DFT results

Calculations on tetragonal ErAu4 [I4/m] with PET-OMat-S (machine-learned potential) yield a unit cell volume of 191.8 Å³, a number of atoms in the cell of 10 and a volume per atom of 19.18 Å³.

With revPBE, we obtain for rhombohedral CrBr3 (remark: it relaxed far from the starting structure) a unit cell volume (hexagonal axes, 24 atoms) of 953.3 Å³ and a volume per atom of 39.72 Å³.

With PBEsol, we obtain for orthorhombic Ag2SiS3 [Cmc2_1] a unit cell volume (Z = 4) of 492.8 Å³.

Calculations on β-HgS [F-43m] with PBE yield a unit cell volume of 216.4 Å³ and a number of formula units Z of 4.

Calculations on CsZnAlTe3 [P2221] with HSE06+D3 yield a unit cell volume of 387.7 Å³ and a number of formula units Z of 2.

With PBE, we obtain for spinel ZnCr2S4 [Fd-3m] a unit cell volume of 1010 Å³, a number of atoms in the cell of 56 and a volume per atom of 18.04 Å³.

Calculations on triclinic CuAgS4O10 [P-1] with rVV10 yield a unit cell volume (Z = 1) of 241.7 Å³.

With r2SCAN+U, we obtain for triclinic NiGe(OH)6 [P-1] a unit cell volume of 406.6 Å³ and a number of formula units Z of 4.

Calculations on monoclinic MgCd2S2Se [Cm] with MACE-MPA-0 (machine-learned potential) yield a unit cell volume (Z = 2) of 318.4 Å³ and a volume per atom of 26.53 Å³.

With AM05, we obtain for LaScTa2O8 [C222] a unit cell volume of 355.9 Å³ and a number of formula units Z of 2.

Calculations on orthorhombic TiNiSi with PBE yield a unit cell volume of 158.6 Å³ and a number of atoms in the cell of 12.

Calculations on trigonal CSi3 [P-3m1] with HSE06 yield a unit cell volume of 117.1 Å³ and a number of atoms in the cell of 8.

With PBEsol, we obtain for monoclinic Co4PdNi3 [C2/m] a unit cell volume (Z = 2) of 176.1 Å³ and a volume per atom of 11.01 Å³.

With r2SCAN, we obtain for Ba4CaTe5 [I4/mmm] a unit cell volume of 839.7 Å³ and a number of formula units Z of 2.

Calculations on cubic ScAg2Ga [Fm-3m] with r2SCAN yield a unit cell volume of 280.8 Å³ and a number of formula units Z of 4.

With PET-OMat-S (machine-learned potential), we obtain for γ-MgH2 [Pbcn] a unit cell volume of 120.4 Å³ and a number of atoms in the cell of 12.

With PBEsol+U, we obtain for KLaGe2O6 [Imm2] a unit cell volume (20 atoms) of 220.3 Å³.

Calculations on monoclinic Sn2GeC3Si4 [Cm] with r2SCAN yield a unit cell volume (20 atoms) of 328.0 Å³ and a volume per atom of 16.40 Å³.

With r2SCAN+U+rVV10, we obtain for rhombohedral Cr3VO6 [R32] a unit cell volume (hexagonal axes) of 585.6 Å³ and a number of formula units Z of 6.

Calculations on trigonal SrAlSiH [P3m1] with PBEsol yield a unit cell volume of 73.50 Å³ and a number of formula units Z of 1.

Calculations on TeSO6 [R-3] with PET-MAD-S 1.6 (machine-learned potential) yield a unit cell volume (hexagonal axes) of 227.4 Å³ and a number of atoms in the cell of 24.

With r2SCAN, we obtain for orthorhombic TbFeAl [Amm2] a unit cell volume (24 atoms) of 444.0 Å³ and a volume per atom of 18.50 Å³.

Calculations on InB5P6 [Amm2] with rev-vdW-DF2 yield a unit cell volume (Z = 2) of 417.3 Å³.

Calculations on hedenbergite (CaFeSi2O6) with r2SCAN+U yield a unit cell volume (Z = 4) of 452.4 Å³.

Calculations on rhombohedral LaZrAs2 [R-3m] with SevenNet-l3i5 (machine-learned potential) yield a unit cell volume (hexagonal axes) of 291.3 Å³ and a number of formula units Z of 3.

Calculations on AgP3O6 [P2/m] with HSE06 yield a unit cell volume (10 atoms) of 146.1 Å³.

Calculations on rhombohedral KErSe2 [R-3m] with PBE yield a unit cell volume (hexagonal axes) of 347.5 Å³ and a number of atoms in the cell of 12.

With PET-OMat-S (machine-learned potential), we obtain for rhombohedral Ca2Rh3Li [R-3m] a unit cell volume (hexagonal axes) of 327.2 Å³, a number of atoms in the cell of 18 and a volume per atom of 18.18 Å³.

Calculations on SnSiO4 [Fmmm] with MACE-MPA-0 (machine-learned potential) yield a unit cell volume of 1118 Å³ and a number of formula units Z of 8.

Calculations on orthorhombic TeO2 [Pbcn] with r2SCAN+rVV10 yield a unit cell volume of 404.2 Å³ and a number of formula units Z of 8.

With PBEsol, we obtain for orthorhombic CsCu2Br3 [Cmcm] a unit cell volume (Z = 4) of 674.0 Å³.

With optB88-vdW, we obtain for monoclinic IrNi3GeSi3 [Pm] a unit cell volume (8 atoms) of 108.2 Å³.